DFT results

* Bi4KSb4Ti6 (P6/mmm): r2SCAN+rVV10 volume of the conventional unit cell (Z = 1) 388.5 Å³
* C3GeSn (Imm2): DFT (r2SCAN) unit cell volume (Z = 4) 247.3 Å³, volume per atom 12.36 Å³
* Lu2BC2 (I4/mmm): DFT (PBE) conventional cell volume (Z = 2) 133.6 Å³
* Ni2PdSi6 (I4/mmm): MACE-MPA-0 (machine-learned potential) conventional cell volume 260.1 Å³, number of formula units Z 2
* Ga2Ge2MgO8 (Cmce): DFT (r2SCAN) unit cell volume (52 atoms) 541.8 Å³, volume per atom 10.42 Å³
* CuNiZn (C2/m): DFT (r2SCAN) conventional cell volume (12 atoms) 139.0 Å³, volume per atom 11.58 Å³
* MgO4Zn3 (Pmn2_1): r2SCAN+rVV10 volume of the unit cell 187.7 Å³, number of formula units Z 2
* B2 RuV: DFT (r2SCAN) conventional cell volume (Z = 1) 26.73 Å³
* C2SiSn (P-4m2): r2SCAN+rVV10 unit-cell volume 51.73 Å³, number of formula units Z 1
* HMoTi (Cm): DFT (PBEsol) conventional cell volume (6 atoms) 66.30 Å³
* SrMgSSe (R3m): PET-OMat-S+D3(BJ) (machine-learned potential) unit cell volume (hexagonal axes, 12 atoms) 277.7 Å³
* TaV3Pd4 (Pmm2): DFT (r2SCAN) unit cell volume (8 atoms) 118.2 Å³
* NiSiW (Cmcm): DFT (PBE) volume of the conventional unit cell (24 atoms) 298.1 Å³
* Bi2InSr (P4/mmm): r2SCAN+D4 conventional cell volume 123.5 Å³, number of atoms in the cell 4
* rutile-type O2Ru: MACE-MPA-0 (machine-learned potential) unit cell volume 65.83 Å³, number of atoms in the cell 6, volume per atom 10.97 Å³
* Ti16N17 (P-6m2): r2SCAN+rVV10 cell volume V 312.2 Å³, number of atoms in the cell 33
* AlPd2Sr2 (Fdd2): PET-OMat-S (machine-learned potential) cell volume V 1006 Å³, number of atoms in the cell 40
* KZn(O2)Cl3 (P21/c): r2SCAN+rVV10 cell volume (Z = 4) 706.4 Å³
* ScAl3GeO8 (Cm): DFT (r2SCAN) unit-cell volume 277.6 Å³, number of formula units Z 2
* AlOF (P4/mmm): DFT (r2SCAN) unit cell volume (Z = 1) 26.34 Å³
* Ca2ClSb (P3m1): DFT (PBEsol) cell volume V 131.9 Å³, number of formula units Z 1, volume per atom 32.98 Å³
* Se2Ta (P6_3/mmc): r2SCAN+SOC unit-cell volume (Z = 2) 153.9 Å³, volume per atom 25.65 Å³
* F2MnO6S2 (P-3): r2SCAN+U+rVV10 unit-cell volume 150.8 Å³, number of atoms in the cell 11
* Cs2CuO6Se2 (C2/m): DFT (r2SCAN) unit cell volume 469.9 Å³, number of formula units Z 2
* Ca2PdZn3 (R-3m): DFT (LDA) conventional cell volume (hexagonal axes) 320.8 Å³, number of formula units Z 3
* B2Co7Gd3 (R-3m): DFT (r2SCAN) unit cell volume (hexagonal axes) 474.8 Å³, number of atoms in the cell 36, volume per atom 13.19 Å³
* Ag4GeSe8TiZn2 (C2): DFT (PBEsol) unit cell volume 773.8 Å³, number of atoms in the cell 32, volume per atom 24.18 Å³
* Co4S8Sn (F-43m): DFT (r2SCAN) unit cell volume (52 atoms) 924.6 Å³
* Cd2Y (P4/mmm): DFT (r2SCAN) unit cell volume (Z = 4) 292.6 Å³
* Cd3Cu2Rb10Sb2Sn3 (Cmcm): DFT (r2SCAN) unit-cell volume 3153 Å³, number of formula units Z 4
* CdTe2Zn (P3m1): Stillinger-Weber (force field) conventional cell volume 124.1 Å³, number of formula units Z 1, volume per atom 31.02 Å³
* Al6AsP2Sb3 (Cm): DFT (PBE) unit-cell volume (24 atoms) 617.2 Å³